crystal  symmetry  functional  calculated fundamental gap including spin–orbit effects [eV]
Ta₁₀Ge₆C  P3̄1m, #162  DFT (r2SCAN)  0.00